First-principles data

Task: estimate the DFT (r2SCAN) result for Sn2Te (P6_3/mmc).
Answer: unit-cell volume (Z = 2) 183.0 Å³

Task: estimate the DFT-PBEsol result for Sr2AlInBi4 (Pmma).
Answer: unit-cell volume (16 atoms) 467.3 Å³